Computed values

[DFT (r2SCAN)] monoclinic francium rubidium potassium hydride (FrRbKH₃) in C2/m, #12: conventional cell volume = 669.0 Å³, number of formula units Z = 4, volume per atom = 27.88 Å³
[MACE-MPA-0 (machine-learned potential)] orthorhombic Co-Mo-Pt compound Co₃Mo₃Pt₂ in Pmm2, #25: conventional cell volume (8 atoms) = 110.2 Å³, volume per atom = 13.78 Å³
[DFT (r2SCAN)] PbCrO4 in P21/c: conventional cell volume = 352.6 Å³, number of formula units Z = 4
[DFT-PBEsol] trigonal molybdenum cobalt nickel silicide (Mo₃Co₂NiSi₃) in P3m1, #156: conventional cell volume (Z = 1) = 125.9 Å³
[DFT (r2SCAN)] monoclinic hafnium titanium silicide (HfTi₃Si₄) in Pm, #6: conventional cell volume = 245.1 Å³, number of atoms in the cell = 16
[DFT (r2SCAN)] tetragonal SrLi₂GeSe₄ in I4̄2m, #121: conventional cell volume = 388.5 Å³, number of atoms in the cell = 16
[DFT-PBEsol] rhombohedral AlInAsP in R3m, #160: conventional cell volume (hexagonal axes) = 288.5 Å³, number of formula units Z = 3
[DFT (r2SCAN)] LiSr2NS in P4/mmm: conventional cell volume = 103.8 Å³, number of formula units Z = 1